r2SCAN meta-GGA predicts that ScFe₁₀Si₂ [C2/m, #12] has a maximum local magnetic moment of 2.75 μ_B, a Js of 1.70 T, a magnitude of the spin polarization at the Fermi level of 21 % and an energy of the lowest non-ferromagnetic order relative to the ferromagnetic state of 153 meV per magnetic atom.

r2SCAN+rVV10 predicts that an ultrathin sheet of PtSnMoS₆ [P312, #149] (2-layer slab) (remark: doubtful: the cells may differ in a second way, such as a distortion that only some of them made, so their differences needn't come from the stated change) has a surface ionization potential of 5.89 eV.

DFT (PBEsol) gives Li2BaCrO4 [I-42m] a total magnetic moment per atom of 0.25 μB/atom.

DD-RSH-CAM gives a magnesium substitutional on yttrium (Mg_Y) in hexagonal yttrium indium oxide [P6₃cm, #185] (site at 0 0 0, multiplicity 2, Wyckoff letter a) (remark: further charges may be stable) a PL band width W(300 K) for electron capture by the 0 state of 0.71 eV.

r2SCAN meta-GGA predicts that TmPdAs [Pnma, #62] has a Tm-5d N(EF) per eV per Tm atom of 0.031, a Pd-4d N(EF) per eV per Pd atom of 0.005, an As-4s N(EF) per eV per As atom of 0.001 and an As-4p N(EF) per eV per As atom of 0.004.

r2SCAN+rVV10 predicts that KGaHfCl₆ [P-31c, #163] has a formation enthalpy of -1.90 eV/atom.

r2SCAN meta-GGA predicts that BaBiCuS₃ [Cmcm, #63] has a computed direct gap Eg,dir of 1.825 eV.

r2SCAN+rVV10 with HSE06 band edges gives a thulium self-interstitial (Tmᵢ) in CsTmS₂ [R-3m, #166] (remark: 4f levels left out) an E(3+/2+) - E_VBM of 2.11 eV, an E_CBM - E(3+/2+) of 0.89 eV, an E(2+/1+) - E_VBM of 2.22 eV, an E_CBM - E(2+/1+) of 0.78 eV, an E(1+/0) - E_VBM of 2.95 eV and an E_CBM - E(1+/0) of 0.05 eV.

LAK gives ferrite (iron) a total magnetic moment per atom of 2.76 μB/atom. As measured, it has a saturation moment per atom of 2.2 μB (bulk).

r2SCAN meta-GGA predicts that TbNb₆Sn₆ [P6/mmm, #191] has an elastic constant C11 of 245 GPa, an elastic constant C12 of 81.2 GPa, an elastic constant C13 of 61.3 GPa, an elastic constant C33 of 234 GPa and an elastic constant C44 of 76.9 GPa.

DFT (PBEsol) predicts that Ba3Ag2Cd2As4 [P-3m1] has an elastic constant C44 of 27.03 GPa, a ν_VRH of 0.253, a polycrystalline P-wave velocity of 3.785 km s⁻¹, a speed of sound (shear waves, polycrystal) of 2.176 km s⁻¹ and a Debye temperature ΘD from the average sound velocity of 240.8 K.

r2SCAN meta-GGA predicts that Hf3TiO8 [I-42m] (remark: signs depend on the cell's orientation) has a Pockels coefficient r41 of -1.16 pm/V and a Pockels coefficient r63 of 0.60 pm/V.